DFT results

Compound  Symmetry  System  Theory  Remark  Result
WRu$_{4}$Al$_{3}$  I4/mmm  -  rev-vdW-DF2  -  mean density of states in a window of roughly ±0.2 eV centred on E$_{F}$ 0.333 states/eV per atom
Ti$_{5}$Co$_{4}$Al  P4/mmm  (110) in-plane biaxial strain of -3%  r2SCAN  doubtful  mean density of states in a window of roughly ±0.2 eV centred on E$_{F}$ 0.652 states/eV per atom
Sc$_{2}$RuCd$_{2}$  I4/mmm  -  r2SCAN+SOC  -  mean density of states in a window of roughly ±0.2 eV centred on E$_{F}$ 0.372 states/eV per atom
Zn$_{7}$Sb  P$\bar{6}$m2  -  LDA  doubtful  mean density of states in a window of roughly ±0.2 eV centred on E$_{F}$ 0.376 states/eV per atom
InB$_{3}$P$_{3}$Sb  R3m  -  vdW-DF-cx  -  mean density of states in a window of roughly ±0.2 eV centred on E$_{F}$ 0.147 states/eV per atom
TiP-type HfAs  -  (0001) in-plane biaxial strain of +3%  PBEsol  -  mean density of states in a window of roughly ±0.2 eV centred on E$_{F}$ 0.319 states/eV per atom; E$_{strain}$ 18.21 meV/atom; mean in-plane stress σ$_{∥}$ (positive = tensile) 4.971 GPa
Ag$_{2}$AlTe$_{3}$(010) slab  Cc  slab thickness = 19.9 Å  r2SCAN  -  mean density of states in a window of roughly ±0.2 eV centred on E$_{F}$ 0.600 states/eV per atom
TiGe$_{2}$  I4/mmm  -  rMS-RPBEl  -  mean density of states in a window of roughly ±0.2 eV centred on E$_{F}$ 0.919 states/eV per atom; average v$_{F}$ 4.322 10⁵ m/s
MgY$_{2}$Rh$_{2}$  Immm  P = 1.5 GPa  optB88-vdW  -  mean density of states in a window of roughly ±0.2 eV centred on E$_{F}$ 0.565 states/eV per atom
Y$_{2}$HfAs$_{3}$  P$\bar{3}$m1  using the Y$_{2}$HfP$_{3}$ cell parameters  rev-vdW-DF2  -  mean density of states in a window of roughly ±0.2 eV centred on E$_{F}$ 0.262 states/eV per atom
HfSnSSe3  Pm  sheet, 1 layer  LDA  -  mean density of states in a window of roughly ±0.2 eV centred on E$_{F}$ 0.204 states/eV per atom
NaFeP  P4/nmm  -  r2SCAN-L  -  mean density of states in a window of roughly ±0.2 eV centred on E$_{F}$ 0.403 states/eV per atom
Po(311) slab  Pm$\bar{3}$m  slab thickness = 5.0 Å  HSE06  -  mean density of states in a window of roughly ±0.2 eV centred on E$_{F}$ 0.525 states/eV per atom
Nb$_{3}$In  P4/mmm  -  PBEsol  -  mean density of states in a window of roughly ±0.2 eV centred on E$_{F}$ 0.631 states/eV per atom; Hill shear modulus 61.56 GPa; VRH Young's modulus 163.1 GPa; elastic tensor component C$_{11}$ 235.7 GPa; elastic tensor component C$_{12}$ 133.0 GPa; elastic tensor component C$_{13}$ 118.3 GPa
SrRhGa  P4/nmm  +1.5% (001) biaxial strain, out-of-plane dimension fixed  LDA  -  mean density of states in a window of roughly ±0.2 eV centred on E$_{F}$ 0.274 states/eV per atom; E$_{strain}$ 5.048 meV/atom; mean in-plane stress σ$_{∥}$ (positive = tensile) 2.363 GPa
Heusler ScPd$_{2}$Al(110) slab  Fm$\bar{3}$m  slab thickness = 4.5 Å  r2SCAN+SOC  -  mean density of states in a window of roughly ±0.2 eV centred on E$_{F}$ 0.565 states/eV per atom